Within DFT (r2SCAN), Y2FeRh4B4 (space group Fmmm) is found to have a magnetic moment of 0.00 μB/formula unit.
NiAlCrO4 (space group Imma) was studied in r²SCAN+U, where its magnetic moment equals 0.00 μB/formula unit.